Calculated properties

| crystal | symmetry | method | result |
|---|---|---|---|
| RaBe3O4 | P-62c | r²SCAN | minimum Be–O interatomic distance 1.56 Å; minimum Ra–O interatomic distance 2.71 Å |
| LuN7Si4Sr | P63mc | r²SCAN | minimum Si–N interatomic distance 1.70 Å; minimum Lu–N interatomic distance 2.26 Å; minimum Sr–N interatomic distance 2.93 Å |
| LaRu4Y | R3m | r²SCAN | NN Ru–Ru separation 2.61 Å; minimum La–Ru interatomic distance 3.14 Å; minimum Y–Ru interatomic distance 3.14 Å |
| CoGa2 | P4/mmm | r²SCAN | minimum Co–Ga interatomic distance 2.43 Å |